Computed values

1. Cs3K2Al3TiF18 (space group Cm): r2SCAN magnetic moment 0.00 Bohr magnetons per atom
2. monoclinic cesium plutonium oxide Cs2Pu2O7 (space group C2/m): r2SCAN magnetic moment 0.36 Bohr magnetons per atom
3. monoclinic barium gallium germanide Ba8GaGe2 (space group C2/m): r2SCAN magnetic moment 0.00 Bohr magnetons per atom
4. tetragonal CrW2V13Ta4B16 (space group I4/m): r2SCAN magnetic moment 0.00 Bohr magnetons per atom
5. monoclinic thallium silver strontium chloride TlAg2SrCl8 (space group P2/m): r2SCAN+rVV10 magnetic moment 0.00 Bohr magnetons per atom
6. Cs2AgFeCl6 (space group Fm-3m), (110) surface, 7.1 Å film: PBEsol (remark: not the ground state) magnetic moment 0.50 Bohr magnetons per atom
7. tetragonal barium manganese niobium oxide Ba2MnNbO6 (space group I4/mmm): r2SCAN+U magnetic moment 0.00 Bohr magnetons per atom
8. (1 1 0)-oriented orthorhombic strontium copper manganese selenide SrCuMnSe3 surface (space group Cmcm), 7.5 Å film: r2SCAN magnetic moment 0.67 Bohr magnetons per atom